Within r2SCAN+rVV10, SrCo$_2$F$_6$ [P$\bar{3}$1m, No. 162] (remark: the magnetic order is undecided) is found to have a magnetic moment of 6.00 μB per formula unit.

Within LDA, RuAlO$_4$ [P2$_1$/c, No. 14] (remark: other calculations of this phase find no net moment) is found to have a magnetic moment of 0.61 μB per formula unit.

Within r2SCAN, michenerite (BiPdTe) is found to have a magnetic moment of 0.00 μB per formula unit.

Within r2SCAN+U, Tl$_2$PbNiO$_6$ [C2, No. 5] is found to have a magnetic moment of 0.00 μB per formula unit.

Ag$_2$TcCl$_6$ [R$\bar{3}$, No. 148] was studied in r2SCAN+rVV10, where its magnetic moment equals 0.00 μB per formula unit.

In$_2$AsSeBr [P3m1, No. 156] was studied in HSE06, where its magnetic moment equals 0.00 μB per formula unit.

Within r2SCAN+rVV10, Ag2PbTe3 [P-3m1] is found to have a magnetic moment of 0.00 μB per formula unit.

SiSbH [Cmc2$_1$, No. 36] was studied in HSE06+D3, where its magnetic moment equals 0.00 μB per formula unit.

CsCl-type cobalt monosilicide was studied in r2SCAN+SOC, where its magnetic moment equals 0.91 μB per formula unit.

YNi2Al3 [P6/mmm] was studied in r2SCAN, where its magnetic moment equals 0.00 μB per formula unit.

Within r2SCAN+rVV10, Cd3GaSb3 [Cc] is found to have a magnetic moment of 0.00 μB per formula unit.

Sc$_4$O$_3$ [Cmmm, No. 65] was studied in PBEsol, where its magnetic moment equals 0.00 μB per formula unit.